Calculated properties

Formula  Space group  System  Functional  Frequency at 90% cumulative lattice thermal conductivity [cm-1]
SrCrSi4O10  P4/ncc  at 300 K  r²SCAN+U  519